DFT results

Cd2ZnTe3 (P3m1) by PET-OMat-S (machine-learned potential) → volume of the unit cell (6 atoms) 204.3 Å³